Computed values

Q: What does r2SCAN give for La3PdO6 (R-3)?
A: The field gradient Vzz (La) is -7.83 ×10²¹ V/m², the field gradient's asymmetry (La) is 0.90, the quadrupole coupling size (La) is 39.0 MHz and the highest NQR line (La) is 7.64 MHz.

Task: estimate the PBEsol result for PdV (Pm-3m).
Answer: magnetic moment 1.07 μB per atom

Task: estimate the r²SCAN + SOC result for Cs₂SiCl₅F (I4mm).
Answer: r2SCAN gap with the coupling 4.21 eV

Task: estimate the r²SCAN+rVV10 result for ZnMnGa₄Se₈ (P-4).
Answer: quadrupole coupling size (Mn) 4.48 MHz and highest NQR line (Mn) 1.34 MHz

Task: estimate the r2SCAN result for Hf₄IrAs (P4/mcc).
Answer: electrons per atom (filled shells, As 4p) 3.6 and band centre from the Fermi level (filled shells, As 4p) -4.38 eV

Task: estimate the r2SCAN result for beta-MgSO₄.
Answer: elastic constant (C11) 91.8 GPa, elastic constant (C12) 0.9 GPa, elastic constant (C13) 22.2 GPa, elastic constant (C22) 106 GPa, elastic constant (C23) 7.1 GPa and elastic constant (C33) 83.8 GPa

Task: estimate the PET-MAD-S 1.6 (machine-learned potential) result for InBSb2 (P-4m2) (+0.8% uniaxial strain along [001]).
Answer: volume 25.6 Å³ per atom

Task: estimate the r2SCAN result for Zr2Mn2Si2C (C2/m).
Answer: plasma frequency 2.30 eV, rms Fermi velocity 2.49 ×10⁵ m/s, resistivity times mean free path 25.4 ×10⁻¹⁶ Ω m², lowest plasma frequency 1.88 eV, highest plasma frequency 2.55 eV and resistivity times mean free path along best axis 22.2 ×10⁻¹⁶ Ω m²